Calculations on tetragonal TaMoO4 [I4_1md] with r2SCAN+U yield a cell volume of 288.5 Å³, a number of formula units Z of 4 and a volume per atom of 12.02 Å³.
With DFT (LDA), we obtain for hexagonal Zr3Sn [P6_3/mmc] a volume of the conventional unit cell of 168.6 Å³, a number of formula units Z of 2 and a volume per atom of 21.07 Å³.
Calculations on trigonal Cu3In2AlO6 [P-3m1] with MACE-MPA-0 (machine-learned potential) yield a volume of the conventional unit cell (12 atoms) of 155.5 Å³ and a volume per atom of 12.96 Å³.
With DFT-r2SCAN, we obtain for CsKCu4F12 [I-4m2] a unit cell volume of 522.7 Å³, a number of atoms in the cell of 36 and a volume per atom of 14.52 Å³.
With MACE-MPA-0 (machine-learned potential), we obtain for monoclinic MgAg2SiSSe3 [Cm] a unit-cell volume (Z = 2) of 401.4 Å³.
Calculations on tetragonal Ca3YTe4 [P4/mmm] with DFT-r2SCAN yield a conventional cell volume of 251.0 Å³, a number of formula units Z of 1 and a volume per atom of 31.37 Å³.
Calculations on tetragonal Hf5Pd [P4/mmm] with BLYP yield a unit cell volume (Z = 1) of 129.7 Å³.
With DFT-r2SCAN, we obtain for trigonal Sr2PdC3 [P-3m1] a unit cell volume (Z = 2) of 253.8 Å³.
Calculations on hexagonal Pd2Si [P-62m] with DFT-HSE06 yield a conventional cell volume of 125.9 Å³ and a number of atoms in the cell of 9.
Calculations on Hf2Ni21C6 [Fm-3m] with DFT-PBE yield a conventional cell volume of 1147 Å³, a number of atoms in the cell of 116 and a volume per atom of 9.890 Å³.
Calculations on Sr2Cu2CoO2S2 [I4/mmm] with MACE-MPA-0 (machine-learned potential) (remark: doubtful: it relaxed to a cell whose proportions differ from the given one's by over 8%) yield a conventional cell volume of 288.6 Å³ and a number of atoms in the cell of 18.
Calculations on tetragonal CaPt2Zn9 [I4_1/amd] with DFT-r2SCAN yield a unit cell volume (Z = 4) of 761.8 Å³.
Calculations on hexagonal TiSn [P6_3mc] with WC yield a unit cell volume (8 atoms) of 190.5 Å³ and a volume per atom of 23.82 Å³.
Calculations on eta-Nb3Cr3C with DFT-r2SCAN yield a unit cell volume (Z = 16) of 1520 Å³.
Calculations on orthorhombic LaCo2AsN [Cmcm] with DFT-r2SCAN yield a unit cell volume (20 atoms) of 292.4 Å³.
With DFT-r2SCAN, we obtain for monoclinic SrCuAlS3 [P2_1/m] a volume of the conventional unit cell (12 atoms) of 232.8 Å³ and a volume per atom of 19.40 Å³.
Calculations on monoclinic ZrSiO4 [P2] with DFT-PBEsol yield a cell volume V (18 atoms) of 282.0 Å³.
With DFT-PBEsol, we obtain for tetragonal ordered In0.25Al0.75P [P-4m2] a unit cell volume of 172.7 Å³, a number of atoms in the cell of 8 and a volume per atom of 21.59 Å³.
Calculations on orthorhombic NiAgCu6 [Pmm2] with DFT-PBEsol yield a cell volume V of 95.38 Å³ and a number of atoms in the cell of 8.
Calculations on rhombohedral Mg2BO3F [R-3c] with DFT-HSE06 yield a conventional cell volume (hexagonal axes) of 665.1 Å³ and a number of formula units Z of 6.
With DFT-PBEsol, we obtain for α-ThSi2-type LaSi2 a unit-cell volume (12 atoms) of 252.3 Å³.
With DFT-r2SCAN, we obtain for rhombohedral Co3S2 [R32] a unit cell volume (hexagonal axes) of 197.8 Å³, a number of formula units Z of 3 and a volume per atom of 13.19 Å³.
Calculations on monoclinic CsLiCdO2 [C2/m] with DFT-HSE06 yield a cell volume V of 350.2 Å³ and a number of atoms in the cell of 20.
With PET-OMat-S (machine-learned potential), we obtain for tetragonal MgZn2S3 [I-4m2] a unit-cell volume of 253.7 Å³ and a number of formula units Z of 2.
With r2SCAN+D4, we obtain for orthorhombic Mo2BC [Cmcm] a unit cell volume of 164.0 Å³, a number of atoms in the cell of 16 and a volume per atom of 10.25 Å³.
With DFT-r2SCAN, we obtain for tetragonal BeGaAlSe4 [I-4] a cell volume of 315.0 Å³ and a number of atoms in the cell of 14.
Calculations on cubic TiMnNiAl [F-43m] with PET-OMat-S (machine-learned potential) yield a conventional cell volume (16 atoms) of 201.4 Å³.
With DFT-HSE06, we obtain for orthorhombic MgZnZr2Rh2 [Imma] a volume of the unit cell of 409.3 Å³, a number of formula units Z of 4 and a volume per atom of 17.06 Å³.
Calculations on Si2CGe [P3m1] with DFT-r2SCAN yield a volume of the unit cell of 182.7 Å³ and a number of formula units Z of 3.
Calculations on Ba3SrSi4N8 [Cm] with PET-MAD-S 1.6 (machine-learned potential) yield a unit cell volume of 477.0 Å³, a number of atoms in the cell of 32 and a volume per atom of 14.91 Å³.
Calculations on tetragonal BaCu3Te3 [P4/nmm] with DFT-r2SCAN yield a unit cell volume of 350.8 Å³ and a number of atoms in the cell of 14.
Calculations on tetragonal RuNi3Al4 [P4/mmm] with rMS-RPBEl yield a unit cell volume (8 atoms) of 98.51 Å³.